Calculations on Al2CS in P-3m1, trigonal (carriers: holes) with a thermal average over PBEsol's bands (fitted to HSE06's) yield a valence-band conductivity effective mass based on HSE06 bands of 2.247 m_e.